Calculated properties

| Formula | Space group | Method | Free-carrier plasma frequency along the direction where it is highest [eV] | ρ × λ [10⁻¹⁶ Ω m²] | Best-axis ρλ product [10⁻¹⁶ Ω m²] | ρλ along the worst axis [10⁻¹⁶ Ω m²] |
|---|---|---|---|---|---|---|
| ZrSiTe | P4/nmm | r2SCAN+D4 | 4.19 | 30.3 | 21.8 | 137.7 |